Calculated properties

LiGaSTe (P3m1) / LDA / volume of the unit cell (8 atoms) 172.2 Å³
LuOCl (R3̄m) / HSE06 / volume of the unit cell (hexagonal axes, 18 atoms) 363.2 Å³